Simulation summary

formula, space group, method, remark, result
chalcopyrite MgGeAs2, -, PET-OMat-S+D3(BJ) (machine-learned potential), -, unit-cell volume 393.2 Å³; number of atoms in the cell 16
Mg2Zr2Ag, "I4/mmm, #139", r2SCAN, -, cell volume V 210.9 Å³; number of atoms in the cell 10
HgSb2, "I4_1/amd, #141", r2SCAN, -, cell volume V (Z = 4) 328.9 Å³; volume per atom 27.41 Å³
Ca3CdF8, "Pm-3m, #221", vdW-DF-cx, -, unit cell volume (12 atoms) 160.3 Å³; volume per atom 13.36 Å³
AsNO, "Cc, #9", PBEsol+D3(BJ), -, cell volume 171.5 Å³; number of formula units Z 4
τ-boride Ta2Co21B6, -, SevenNet-0 (machine-learned potential), -, cell volume (Z = 4) 1158 Å³
Ru2Al, "P-3m1, #164", PBEsol, not the ground state, cell volume V 81.04 Å³; number of formula units Z 2; volume per atom 13.51 Å³
FeCoCu2Be3, I4mm, r2SCAN, -, cell volume (Z = 2) 132.7 Å³; volume per atom 9.480 Å³
CsCl-type TiAu, -, r2SCAN, -, unit cell volume 34.59 Å³; number of atoms in the cell 2; volume per atom 17.30 Å³
CaLa2TiP4, "P2/m, #10", MACE-MPA-0 (machine-learned potential), -, unit cell volume 185.1 Å³; number of formula units Z 1
Ca2N, "R-3m, #166", PET-OMat-S (machine-learned potential), -, unit cell volume (hexagonal axes) 213.7 Å³; number of formula units Z 3; volume per atom 23.75 Å³
ordered Sn0.25Si0.75O2, "Pmmm, #47", rigid-ion Morse (force field), -, unit cell volume (12 atoms) 110.6 Å³; volume per atom 9.219 Å³
YCu5Si3, Cmcm, r2SCAN, -, unit-cell volume 524.2 Å³; number of atoms in the cell 36
AlP, "P-6m2, #187", GFN1-xTB (tight binding), -, unit cell volume (Z = 1) 36.35 Å³
Rb3KMn2F12, "P-4m2, #115", PBE+U, -, unit cell volume 320.8 Å³; number of atoms in the cell 18
Be3HgS2Se2, R3m, PBEsol, -, "volume of the unit cell (hexagonal axes, Z = 3) 431.0 Å³"
MnRhAl2, P4/mmm, r2SCAN+rVV10, -, conventional cell volume 53.16 Å³; number of atoms in the cell 4; volume per atom 13.29 Å³
AgCu2Al, "P4/mmm, #123", r2SCAN, -, cell volume (Z = 1) 54.61 Å³
CeB6, Pm-3m, HSEsol, -, cell volume 69.30 Å³; number of formula units Z 1
Y2TeS, P63/mmc, WC, -, unit cell volume (8 atoms) 191.1 Å³
InGaSb2, "Pmn2_1, #31", PBEsol, -, cell volume 251.9 Å³; number of formula units Z 2; volume per atom 31.49 Å³
Sr7Al4O12Te, "P4/mmm, #123", r2SCAN, -, conventional cell volume 342.7 Å³; number of atoms in the cell 24; volume per atom 14.28 Å³
ZrTi3N4, "Cmmm, #65", PET-OMat-S (machine-learned potential), -, unit cell volume 164.6 Å³; number of formula units Z 2
Ru2Ge, Immm, HSE06, -, unit cell volume (Z = 2) 84.65 Å³
ordered Sn0.1875Ge0.75Si0.0625, "R3m, #160", HSE06, -, unit cell volume (hexagonal axes) 1196 Å³; number of atoms in the cell 48
TaMoCN, "P-6m2, #187", PET-MAD-S 1.6 (machine-learned potential), -, volume of the conventional unit cell 86.37 Å³; number of formula units Z 2
Cs3TaO2S2, Imm2, PET-MAD-S 1.6 (machine-learned potential), doubtful: it relaxed to a cell whose proportions differ from the given one's by over 8%, cell volume V 542.4 Å³; number of atoms in the cell 16
NbNiAl2, "I-4m2, #119", r2SCAN, -, volume of the conventional unit cell (8 atoms) 116.3 Å³
Li3Zr2Ir4Te12, "P2/m, #10", r2SCAN+D4, -, volume of the unit cell 1039 Å³; number of formula units Z 2
Zn3PdGa2Al3, "P-62m, #189", HSE06, -, unit-cell volume 145.7 Å³; number of formula units Z 1; volume per atom 16.19 Å³
Ba2TaMoO6, "R-3m, #166", r2SCAN, -, unit cell volume (hexagonal axes) 828.6 Å³; number of atoms in the cell 60; volume per atom 13.81 Å³
AlIn3PAs3, "Pm, #6", MACE-MPA-0 (machine-learned potential), -, unit cell volume 217.0 Å³; number of formula units Z 1